Simulation summary

Calculations on BaSrYH7 (Cm) with r2SCAN+rVV10 yield a crystal density of 3.83 g/cm³, an E_hull (compound itself excluded from the hull) of 48 meV atom⁻¹ and an energy of cohesion of 3.14 eV per atom.
Calculations on β-tin Si (I41/amd) with r2SCAN yield a crystal density of 3.056 g/cm³, an avg. NN distance r_NN of 2.479 angstrom, an a of 4.773 angstrom, a c of 2.679 angstrom and a shortest distance between silicon and a neighbouring atom of 2.479 angstrom. In the lab, Si (Fd-3m) shows a density of 2.3296 g/cm³ (near STP).
Calculations on K2IF2 (I4/mmm) with r2SCAN+rVV10 yield a crystal density of 3.45 g/cm³ and an energy of cohesion of 3.34 eV per atom.
Calculations on SrCaHg4 (P6/mmm) with r2SCAN yield a crystal density of 9.54 g/cm³, an E_hull (compound itself excluded from the hull) of -4 meV atom⁻¹, an energy of cohesion of 1.50 eV per atom and a total DOS at the Fermi energy of 0.47 per eV per atom.
Calculations on trigonal NaGe2HO (P-3m1) with r2SCAN+rVV10 yield a crystal density of 3.65 g/cm³, an E_hull (compound itself excluded from the hull) of 156 meV atom⁻¹ and an energy of cohesion of 3.61 eV per atom.
With r2SCAN, we obtain for tetragonal Sr2RhTl7 (P4mm) a crystal density of 9.48 g/cm³, an energy of cohesion of 2.57 eV per atom and a total DOS at the Fermi energy of 0.455 per eV per atom.
Calculations on tetragonal Ba3Re2O7 (I4/mmm) with r2SCAN+rVV10 yield a crystal density of 8.59 g/cm³, an E_hull (compound itself excluded from the hull) of 25 meV atom⁻¹ and an energy of cohesion of 6.04 eV per atom.
Calculations on hexagonal MoS2 (P63/mmc) with r2SCAN+D4 yield a crystal density of 4.48 g/cm³. Experimentally, it has a density of 5060 kg/m³ (hexagonal, 298 K).